Ru$_{4}$IrPdGe$_{2}$ (P$\bar{4}$m2); GGA-PBEsol; unit cell volume 109.7 Å³; number of formula units Z 1
Ta$_{10}$MoB$_{4}$C$_{9}$ (P$\bar{3}$m1); r2SCAN meta-GGA; conventional cell volume (Z = 1) 253.4 Å³
RuNF2 (C2/m); r²SCAN+rVV10; volume of the conventional unit cell (32 atoms) 362.6 Å³
W$_{2}$PtAl$_{5}$ (P4/mmm); GGA-PBEsol; cell volume 119.9 Å³; number of formula units Z 1; volume per atom 14.99 Å³
TiNbCN (C2/m); GGA-PBEsol; unit cell volume 163.6 Å³; number of atoms in the cell 16; volume per atom 10.22 Å³
Ti$_{3}$O (R$\bar{3}$c); MACE-MPA-0 (machine-learned potential); unit cell volume (hexagonal axes) 326.1 Å³; number of atoms in the cell 24
Pd$_{2}$AuZn (P4/mmm); HSE06 hybrid DFT; cell volume (Z = 1) 61.59 Å³
Ti$_{2}$NbMoSi$_{8}$ (C222); GGA-PBE; conventional cell volume (Z = 2) 339.5 Å³